DFT-r2SCAN run on holmium cadmium germanide Ho₂CdGe₂ (P4/mbm) finished: volume = 21.8 Å³/atom
DFT-r2SCAN run on iron boride Fe₅B₃ (I4/mcm) finished: colour CIELAB (L*) = 78, colour CIELAB (a*) = 0.00